Computed values

formula, symmetry, system, theory, remark, result
NbPd2Zn3, "P4/mmm, #123", -, r2SCAN, -, ΔHf -0.41 eV/atom
AgCu, "P4/mmm, #123", "(110) surface, 4.1 Å slab", PBEsol, doubtful, workfunction 4.61 eV
In2Al4As3P3, P3m1, -0.75% biaxial strain in the (0001) plane, r2SCAN, -, me* 0.34 mₑ
TaNb3S8, R3m, -, r²SCAN+D3(BJ), -, wavenumber of the lowest-lying optical phonon at the Brillouin zone centre (negative if imaginary) 107.9 cm^-1
AcMnGeO5, "C2/c, #15", -, r²SCAN+U, -, ΔHf -2.64 eV/atom
Y2Au2Bi, "P4/mbm, #127", -, r²SCAN+rVV10, -, ΔHf -0.88 eV/atom
MnOSe, Pnma, -, r²SCAN+rVV10, -, per-axis rms displacement of Mn atoms from equilibrium at 0 K 0.040 Å; per-axis rms displacement of O atoms from equilibrium at 0 K 0.055 Å; per-axis rms displacement of Se atoms from equilibrium at 0 K 0.040 Å
strontianite (SrCO3), "Pnma, #62", mobile holes (h⁺), HSE06 with spin–orbit coupling, -, thermopower S with 1e+18 carriers/cm³ at 900 K 805 μV K⁻¹; thermopower S with 1e+19 carriers/cm³ at 900 K 607 μV K⁻¹; thermopower S with 1e+20 carriers/cm³ at 900 K 408 μV K⁻¹; thermopower S with 1e+21 carriers/cm³ at 900 K 211 μV K⁻¹